Calculated properties

* LaRhZn11 (C2/m): r2SCAN meta-GGA stiffness coefficient c44 76.8 GPa, stiffness coefficient c55 46.8 GPa, stiffness coefficient c66 29.9 GPa, stiffness coefficient c15 -0.1 GPa, stiffness coefficient c25 -0.1 GPa, stiffness coefficient c35 6.7 GPa
* AgAlO4Zn2 (I-42m): r2SCAN meta-GGA centre wavenumber of the strongest Raman band 688 cm^-1, percent area of the most intense Raman band 52, Raman scattering efficiency of the most intense mode 98 ×10⁻⁹ per cm per sr, total Raman scattering efficiency S 190 ×10⁻⁹ per cm per sr, mean optical dielectric constant 4.17